First-principles data

| Crystal | Space group | Case | Method | Result |
|---|---|---|---|---|
| T′-phase CuLa2O4 | - | - | DFT (r2SCAN) | density of states within about 0.2 eV of the Fermi energy 0.108 states/eV per atom |
| Ti2C | P-3m1, No. 164 | - | DFT (PBEsol) | density of states within about 0.2 eV of the Fermi energy 0.760 states/eV per atom; ⟨vF⟩ 2.472 10⁵ m/s; G_Hill 64.45 GPa; aggregate Young's modulus Y (VRH) 167.8 GPa; C11 351.5 GPa; C12 60.62 GPa |
| Fe3SnGe2 | P6/mmm, No. 191 | - | MS0 | density of states within about 0.2 eV of the Fermi energy 0.528 states/eV per atom; spin polarization near the Fermi level -4.73 %; maximum atom-resolved spin moment 2.113 μB |
| Hf2ZnN | P63/mmc | at 4.5 GPa | r²SCAN+SOC | density of states within about 0.2 eV of the Fermi energy 0.374 states/eV per atom |
| SnZr3 | Cmcm, No. 63 | - | hybrid DFT (HSE06) | density of states within about 0.2 eV of the Fermi energy 0.513 states/eV per atom |
| Mn2GdSi2 | I4/mmm, No. 139 | - | DFT (PBEsol) | density of states within about 0.2 eV of the Fermi energy 0.536 states/eV per atom; spin polarization near the Fermi level -4.75 %; maximum atom-resolved spin moment 6.938 μB |
| RhAl | C2/m, No. 12 | on the lattice of AlCu | DFT (PBEsol) | density of states within about 0.2 eV of the Fermi energy 0.514 states/eV per atom |
| CaPtN | P42/mmc | - | mTASK | density of states within about 0.2 eV of the Fermi energy 0.254 states/eV per atom |